DFT results

| Compound | Space group | Case | Method | Number of unpaired electrons (q = +2) | Number of unpaired electrons (q = +1) | Number of unpaired electrons (q = 0) |
|---|---|---|---|---|---|---|
| Ca2LaNbO6 | R3 | Eu on Ca's site, site 3a at 0 0 0 | r2SCAN with HSE06 band edges | 5 | 6 | 7 |